Calculated properties

## Mg3BiN (magnesium bismuth nitride) (space group #221), thulium replacing magnesium (TmMg), in the growth that favours it most
r2SCAN with HSE06 band edges results
defect formation energy at mid-gap: 0.37 eV

## defect chalcopyrite zinc indium selenide, at 300 K
r2SCAN+rVV10 results
lattice heat conductivity: 4.9 W m⁻¹ K⁻¹
isotopically pure κph: 4.9 W m⁻¹ K⁻¹
lattice thermal conductivity at a crystallite size of 100 nm: 2.8 W m⁻¹ K⁻¹
thermal diffusivity due to phonons: 3.3 mm²/s
volumetric heat capacity at constant volume: 1.48 MJ/(m³ K)
mode-heat-capacity-weighted average anharmonic linewidth as a percentage of frequency: 0.88

## BiPd2O4 (space group P-1)
HSE06 with spin–orbit coupling results
undoped Seebeck coefficient at room temperature in the density-of-states scattering model: -96 uV/K
undoped Seebeck coefficient at 600 K in the density-of-states scattering model: 139 uV/K
undoped Seebeck coefficient at 900 K in the density-of-states scattering model: 215 uV/K

## Ac2CdTcO6 (actinium cadmium technetium oxide) (space group #12)
r²SCAN results
theoretical direct band gap: 2.13 eV
theoretical Eg^SOC: 2.03 eV

## Ta-Nb-Ru-Au compound Ta2Nb10RuAu3 (space group #47)
r²SCAN results
ρλ product along the least favorable axis: 18.5 ×10⁻¹⁶ Ω m²

## Zr4CuNi (space group I422)
HISS results
average volume per atom: 18.8 Å3/atom

## Y6CuTe2 (yttrium copper telluride) (space group #189)
r2SCAN+rVV10 results
density of states at the Fermi level: 0.78 per eV per atom

## Al2GeO5 (space group #63)
r²SCAN results
me*: 0.47 m_0

## Zr4In (space group Imma)
r²SCAN results
λ_dip (reflectance): 390 nm
dip reflectance: 50 %

## Y-Co-Ga compound Y3Co7Ga2 (space group #166)
r²SCAN results
modulus of rigidity (G): 50.3 GPa
Young's modulus of elasticity: 132 GPa
lateral contraction ratio ν: 0.32
density: 7.48 g/cm3
K: 119 GPa
universal elastic anisotropy index: 0.48

## AgNiF5 (silver nickel fluoride) (space group #15)
r2SCAN+U results
magnetization M: 0.00 Bohr magnetons per atom

## P63/mmc Cr2AlC(10-10) on Cmcm BaPdS2(110)
r2SCAN+rVV10 results
remark: this method failed a lab check: work of separation
work of separation (WoS): 0.72 J/m^2

## CaLaNi4Ge4 (calcium lanthanum nickel germanide) (space group #123)
r²SCAN results
electric field gradient (EFG) Vzz at calcium nuclei: -1.00 ×10²¹ V/m²
η of the EFG at Ca: 0.00
magnitude of the Ca quadrupole coupling constant: 0.989 MHz
highest-frequency Ca NQR line: 0.212 MHz
electric field gradient (EFG) Vzz at lanthanum nuclei: -0.75 ×10²¹ V/m²
η of the EFG at La: 0.00

## tellurite (tellurium(IV) oxide), nitrogen replacing oxygen (NO), site 8c at 0.14 0.17 0.97, in the growth that favours it most
r2SCAN+rVV10 with HSE06 band edges results
defect formation energy ΔHD,q (q = +1, EF = EV): 2.81 eV
defect formation energy ΔHD,q (q = 0, EF = EV): 3.68 eV
defect formation energy ΔHD,q (q = -1, EF = EV): 4.68 eV

## ThN (111) (Fm-3m)/Cr3Si (111) (Pm-3n) stack
r2SCAN+rVV10 results
work of separation (WoS): 4.12 J/m^2
shortest distance across the interface: 2.87 Å
ΔΦ (ThN relative to Cr3Si): -0.92 eV

## Ga2SbAs (space group I-42d), C on Sb's site
HSE results
acceptor ionization energy (0/-): 0.01 eV
(0/-) CTL below the CBM: 1.05 eV

## Y2NiMnO6 (space group P21/c)
r2SCAN+U results
maximum phonon wavenumber: 673 cm-1
zone-center wavenumber νLO of the highest longitudinal mode: 667 cm-1
phonon band centre: 357 cm-1
θD (from mean phonon frequency): 685 K
largest phonon band gap: 10 cm-1
phonon zero-point energy EZP: 66.4 meV atom⁻¹

## a-HfO2–Cr3W interface
r²SCAN results
remark: a learned potential made the glass; this method failed a lab check: effective work function on HfO₂
gate electrode EWF: 3.903 eV

## LaAuO3 (lanthanum gold oxide) (space group #11)
HSE results
theoretical bandgap energy: 3.34 eV

## TiRu2Si (space group Fm-3m), +1% uniaxial strain along [110], other dimensions held
GGA-PBEsol results
density of states N(E) averaged over approximately EF ± 0.2 eV: 0.034 states/eV per atom
energy relative to the unstrained structure: 1.591 meV atom⁻¹
stress along the uniaxial loading direction (positive for tension): 4.366 GPa

## LiAgTe (lithium silver telluride) (space group #216)
HSE results
theoretical min. direct gap: 0.938 eV

## Th-Co-Au compound Th2Co2Au (space group #65)
r²SCAN results
mean Bader effective charge QB of Th: 1.43 e
mean Bader effective charge QB of Co: -0.85 e
mean Bader effective charge QB of Au: -1.17 e

## CsAg2InBr6 (cesium silver indium bromide) (space group #146)
r2SCAN+rVV10 results
enthalpy of formation: -0.95 eV per atom

## YAB (YAl3(BO3)4) (space group R32)
r²SCAN results
energy above the convex hull: 0.0 meV atom⁻¹
cohesive energy Ec: 6.77 eV per atom
density: 3.74 g/cm3
measured: density 3.72 g/cm³ (huntite type, single crystal)